SevenNet-0 (machine-learned potential) run on CdGe₂ZnO₄ [Cmmm, No. 65] finished: unit-cell volume (16 atoms) = 207.1 Å³